{"formula": "yttrium orthoscandate", "sg": "R-3", "xc": "r2SCAN+D3(BJ)-ATM", "computed band gap [eV]": 5.02, "experimental value": "YScO3 (phase not stated): band gap = 5.8 eV (film, co-sputtered on Ge)"}